Simulation summary

Task: estimate the revPBE+D3 result for cubic Hf3N4 [No. 220].
Answer: E_f -1.65 eV/atom

Task: estimate the PET-MAD-S 1.6 (machine-learned potential) result for ScMgPd6 [P4/mmm].
Answer: E_f -0.70 eV/atom

Task: estimate the r2SCAN+U result for K4Mn3F12 [No. 141].
Answer: E_f -3.01 eV/atom

Q: What does rSCAN give for Al2B4NAs5 [No. 8] (remark: doubtful: it includes the strain energy of another functional's geometry)?
A: The E_f is -0.11 eV/atom.

Q: What does r2SCAN+rVV10 give for SmBiMoO5 [No. 2]?
A: The E_f is -2.40 eV/atom.

Task: estimate the DFT-LDA result for Li4ZnN2 [R-3m].
Answer: E_f -0.68 eV/atom

Task: estimate the PET-OMAD-S (machine-learned potential) result for PtCuSn6 [R-3].
Answer: E_f -0.11 eV/atom

Task: estimate the MS2 result for Ca2SnSe3 [No. 164] (remark: doubtful: it includes the strain energy of another functional's geometry).
Answer: E_f -1.52 eV/atom

Q: What does r2SCAN meta-GGA give for Gd3SnO [No. 221]?
A: The E_f is -1.59 eV/atom.

Q: What does r2SCAN meta-GGA give for Ag2Au3Zn8 [C2/m]?
A: The E_f is -0.08 eV/atom.

Q: What does PET-OMat-S (machine-learned potential) give for SrCaSn2Te3S [Pm]?
A: The E_f is -1.00 eV/atom.

Q: What does r2SCAN meta-GGA give for AgZn2MnSe4 [I-42m]?
A: The E_f is -0.64 eV/atom.

Task: estimate the r2SCAN+U result for bavsiite (BaVSi2O7).
Answer: E_f -3.07 eV/atom

Task: estimate the SCAN+rVV10 result for Hg3ZnS4 [Cm] (remark: doubtful: it includes the strain energy of another functional's geometry).
Answer: E_f -0.37 eV/atom

Q: What does r2SCAN meta-GGA give for Pd8SiAs2 [No. 12]?
A: The E_f is -0.44 eV/atom.

Q: What does r2SCAN+U give for LiCaNiF6 [No. 163]?
A: The E_f is -2.96 eV/atom.

Q: What does SevenNet-l3i5 (machine-learned potential) give for V2Ru [No. 123]?
A: The E_f is -0.23 eV/atom.

Q: What does r2SCAN meta-GGA give for Rh4Pd2Be5 [No. 65]?
A: The E_f is -0.50 eV/atom.

Q: What does r2SCAN+rVV10 give for Ba2BeZrS5 [Cmc21]?
A: The E_f is -1.97 eV/atom.

Task: estimate the r2SCAN+U result for CuCoInO4 [No. 1].
Answer: E_f -1.30 eV/atom

Q: What does r2SCAN meta-GGA give for InSnBr3 [No. 12]?
A: The E_f is -0.89 eV/atom.

Q: What does HSE06 hybrid DFT give for FeGa4 [No. 123] (remark: doubtful)?
A: The E_f is 0.03 eV/atom.

Task: estimate the r2SCAN meta-GGA result for In3GaS4Te2 [Cm].
Answer: E_f -0.67 eV/atom

Q: What does HSE06 hybrid DFT give for CaEuMg4Cu4 [No. 2]?
A: The E_f is -0.09 eV/atom.

Task: estimate the r2SCAN+U result for Ca14CdZnO16 [Pmmm].
Answer: E_f -3.05 eV/atom

Task: estimate the HSE06 hybrid DFT result for SrNdAlO4 [No. 63].
Answer: E_f -3.23 eV/atom

Task: estimate the r2SCAN meta-GGA result for Sr5Zn5Ga2 [No. 12].
Answer: E_f -0.25 eV/atom

Q: What does r2SCAN meta-GGA give for Hf4TeO10 [P-1]?
A: The E_f is -3.20 eV/atom.

Task: estimate the r2SCAN+D3(BJ) result for N2S3O [No. 9] (remark: doubtful).
Answer: E_f 0.00 eV/atom

Task: estimate the r2SCAN meta-GGA result for InSbO4 [P2/c] (no spin).
Answer: E_f -1.71 eV/atom

Q: What does r2SCAN meta-GGA give for CaScSn [No. 62]?
A: The E_f is -0.67 eV/atom.

Q: What does r2SCAN+rVV10 give for Zn3In2Se6 [No. 156]?
A: The E_f is -0.70 eV/atom.